Simulation summary

Sr2AsF (space group P4/mmm)
functional: DFT (r2SCAN)
unit cell volume: 104.8 Å³
number of atoms in the cell: 4